Mo1 Nb4 Sb4 (I4/m)
functional: r²SCAN
net magnetic moment: 0.00 μB per atom

CsPb6 (Fm-3)
functional: HSE
computed band gap: 1.27 eV

C2 Ta1 V1 (P6̄m2)
functional: optB88-vdW
density of states within about 0.2 eV of the Fermi level: 0.473 states/eV per atom

Br6 Cs2 Tc1 (Fm3̄m)
functional: r²SCAN
largest atomic moment: 2.23 μB
magnetisation: 0.00 T
lead of parallel spins over the best other order: -6 meV per magnetic atom

C2 U1 Zr1 (R3̄m)
functional: r²SCAN
density: 10.39 g/cm³
cohesive energy: 7.22 eV/atom

Gd6 Hg2 N1 (P4/mmm)
functional: r²SCAN
largest atomic moment: 7.60 μB
magnetisation: 2.35 T
size of the spin polarisation at Fermi level: 34 %
lead of parallel spins over the best other order: 0.0 meV per magnetic atom

Bi2 Sr1 Te4 (R3̄m)
functional: r²SCAN+rVV10
bulk modulus: 30 GPa

Ba10 Li6 O28 W5 (I4̄)
functional: HSE
volume: 14.5 Å³ per atom

Ca4S3O (Pm-3m)
functional: GGA-PBE
mean electron effective mass: 0.44 electron masses

Mg1 Te2 Zn1 (P4̄m2), ε_biax = -0.5% in the (001) plane
functional: PET-OMAD-S (machine-learned potential)
energy relative to the unstrained cell: 0.223 meV/atom
mean in-plane stress, positive in tension: -0.236 GPa

Mo6 S8 Sn1 (P2/m)
functional: r²SCAN
remark: the magnetic order is undecided
net magnetic moment: 0.01 μB per atom

lead(II) iodide (Pnma)
functional: r²SCAN+rVV10
computed least direct gap: 2.73 eV
experiment: PbI2 (hexagonal, P-3m1): band gap 2.3 eV (300 K, direct)